Computed values

[DFT-r2SCAN] CaRh2B2 (Fddd): volume of the conventional unit cell = 574.4 Å³, number of atoms in the cell = 40
[PET-OMAD-S+D3(BJ) (machine-learned potential)] lithia (Fm-3m): unit-cell volume = 90.78 Å³, number of atoms in the cell = 12